AgRbF<sub>4</sub> in No. 140 by r²SCAN => cell volume 437.8 Å³, number of atoms in the cell 24
AgIO<sub>3</sub> in No. 29 by BLYP => cell volume (40 atoms) 744.8 Å³
FeMn in No. 221 by PBEsol => cell volume 21.30 Å³, number of formula units Z 1
ZrMnN<sub>2</sub> in No. 156 by r²SCAN => cell volume 49.92 Å³, number of atoms in the cell 4
V<sub>2</sub>CaO<sub>6</sub> in No. 12 by r²SCAN => cell volume (Z = 2) 255.8 Å³, volume per atom 14.21 Å³
Pb2TeSe in P4/mmm by PBEsol => cell volume 124.0 Å³, number of formula units Z 1
MgNaSb in No. 129 by LDA => cell volume (6 atoms) 157.5 Å³
In<sub>4</sub>BP<sub>4</sub>As in No. 44 by SCAN => cell volume (Z = 2) 456.7 Å³
Fe<sub>2</sub>Ni<sub>2</sub>O<sub>5</sub> in No. 12 by r2SCAN+U => cell volume 368.6 Å³, number of atoms in the cell 36
RbAuSe in Cmcm by r2SCAN+rVV10 => cell volume (12 atoms) 375.2 Å³
Ni<sub>2</sub>Mn<sub>2</sub>OF<sub>6</sub> in No. 227 by PBE+U => cell volume 1045 Å³, number of formula units Z 8
AgSr<sub>2</sub>O<sub>2</sub>Br in No. 166 by SevenNet-l3i5+D3(BJ) (machine-learned potential) => cell volume (hexagonal axes) 414.6 Å³, number of formula units Z 3
MgSr<sub>6</sub>Ba<sub>2</sub> in No. 71 by PBEsol => cell volume 882.2 Å³, number of formula units Z 2, volume per atom 49.01 Å³
Cs2PtSb2 in Cmcm by HSEsol => cell volume 824.0 Å³, number of formula units Z 4
RhPt<sub>3</sub> in No. 221 by HSE12 => cell volume 58.68 Å³, number of atoms in the cell 4
Sc<sub>3</sub>PS<sub>2</sub> in No. 12 by r²SCAN => cell volume 217.1 Å³, number of atoms in the cell 12
PtPdBr<sub>4</sub> in No. 160 by HSE06+D3 => cell volume (hexagonal axes) 1400 Å³, number of formula units Z 9, volume per atom 25.93 Å³
BaCsBr<sub>3</sub> in No. 62 by r²SCAN => cell volume (20 atoms) 914.4 Å³
Sn<sub>2</sub>NiLi in No. 164 by PBE => cell volume 80.93 Å³, number of formula units Z 1
GaTa<sub>2</sub>C MAX phase in No. 194 by HSE06 => cell volume (8 atoms) 113.3 Å³, volume per atom 14.16 Å³
Sb<sub>5</sub>Se in No. 44 by r2SCAN+rVV10 => cell volume (12 atoms) 348.0 Å³
PuSr<sub>2</sub>O<sub>5</sub> in No. 15 by r²SCAN => cell volume (32 atoms) 511.4 Å³, volume per atom 15.98 Å³
tetragonal CaTiO3 in I4/mcm by PBE => cell volume 229.1 Å³, number of formula units Z 4
RbNa2P in Fm-3m by r²SCAN => cell volume (Z = 4) 393.0 Å³